{"compound": "Bi2MoO6", "space_group": "P2_1", "method": "r²SCAN+rVV10, harmonic, at constant volume", "lattice specific heat at 298 K in the harmonic approximation (r2SCAN) [J/(mol K)]": 179.1}
{"compound": "BaIn3Zn", "space_group": "I4mm", "method": "r²SCAN", "hull distance [meV/atom]": 0.0, "E_coh per atom [eV atom⁻¹]": 2.62, "N(E_F) [per eV per atom]": 0.37, "unenhanced Sommerfeld coefficient γ [mJ/(mol K²)]": 4.40, "volumetric mass density [g/cm3]": 6.63}
{"compound": "Ce3LaN4", "space_group": "Cmmm", "method": "r²SCAN", "hull distance [meV/atom]": 4, "E_coh per atom [eV atom⁻¹]": 6.03, "N(E_F) [per eV per atom]": 0.63, "unenhanced Sommerfeld coefficient γ [mJ/(mol K²)]": 11.84, "volumetric mass density [g/cm3]": 7.58}
{"compound": "Hf2Nb2WC5", "space_group": "R-3m", "method": "PBEsol+DMFT", "electronic specific heat coefficient [mJ/(mol K²)]": 6.10}
{"compound": "NbPt12Ti3", "space_group": "P4/mmm", "method": "r²SCAN", "hull distance [meV/atom]": 41, "E_coh per atom [eV atom⁻¹]": 6.37, "N(E_F) [per eV per atom]": 0.54, "unenhanced Sommerfeld coefficient γ [mJ/(mol K²)]": 20.3, "volumetric mass density [g/cm3]": 17.56, "formation enthalpy with spin-orbit coupling [eV atom⁻¹]": -0.811}
{"compound": "TiPt5P", "space_group": "P4/mmm", "system": "+2.25% shear strain between [110] and [001]", "method": "PBEsol+DMFT", "electronic specific heat coefficient [mJ/(mol K²)]": 11.053}
{"compound": "Al2Fe3Si", "space_group": "P-3m1", "system": "-1% biaxial strain in the (0001) plane", "method": "PBEsol+DMFT", "electronic specific heat coefficient [mJ/(mol K²)]": 20.760}
{"compound": "AlLiP2S6", "space_group": "C2/c", "method": "r²SCAN+rVV10", "phonon entropy S_ph(50 K) [J/(mol K)]": 17, "phonon entropy S_ph(100 K) [J/(mol K)]": 62, "phonon entropy S_ph(200 K) [J/(mol K)]": 158, "phonon entropy S_ph(298 K) [J/(mol K)]": 235, "phonon entropy S_ph(600 K) [J/(mol K)]": 392, "phonon entropy S_ph(1000 K) [J/(mol K)]": 515}
{"compound": "pyrite-type MgSe2", "space_group": "Pa-3", "method": "r²SCAN, harmonic, at constant volume", "lattice specific heat at 298 K in the harmonic approximation (r2SCAN) [J/(mol K)]": 70.2}
{"compound": "C3Si2Ti5", "space_group": "C2/m", "method": "PBEsol+DMFT", "electronic specific heat coefficient [mJ/(mol K²)]": 6.44}
{"compound": "CoMoNb2", "space_group": "P4/mmm", "system": "(110) surface plane, 6.7 Å film", "method": "PBEsol+DMFT", "electronic specific heat coefficient [mJ/(mol K²)]": 12.344}
{"compound": "AlMgNiPt", "space_group": "F-43m", "method": "r²SCAN", "hull distance [meV/atom]": 75, "E_coh per atom [eV atom⁻¹]": 4.63, "N(E_F) [per eV per atom]": 0.47, "unenhanced Sommerfeld coefficient γ [mJ/(mol K²)]": 4.40, "volumetric mass density [g/cm3]": 9.21, "formation enthalpy with spin-orbit coupling [eV atom⁻¹]": -0.704}